First-principles data

According to r2SCAN meta-GGA, Cl₂NTi₂ MXene has a magnetic moment of 0.00 μB/formula unit.

At the r2SCAN meta-GGA level, RbZr3C2O2 (R-3m) shows a magnetic moment of 0.00 μB/formula unit.